magnesium zirconium nitride Mg$_{3}$Zr$_{4}$N$_{7}$ (I4/mmm) / r²SCAN+rVV10 / polarised reflectance contrast ΔR at 1064 nm: 74 points
Si$_{3}$C$_{4}$ (Pbam) / r²SCAN+rVV10 / polarised reflectance contrast ΔR at 1064 nm: 50 points